Compound & Space group & Functional & Mean phonon frequency (Ca) [cm-1] & Mean phonon frequency (Bi) [cm-1] & Mean phonon frequency (O) [cm-1] & Mean phonon frequency (Cl) [cm-1] \\
\hline
CaBiO2Cl & P2_1/m, no. 11 & r2SCAN & 210 & 114 & 398 & 129 \\